Calculated properties

A missing selenium atom in Mg3 Se2 Te1 in Cc (site 4a at 0.39 0.25 0.63, in the growth that favours it most) was studied in r²SCAN+rVV10 with HSE06 band edges (remark: further charges may be stable), where its defect formation energy with E_F halfway between the VBM and CBM equals 1.66 eV.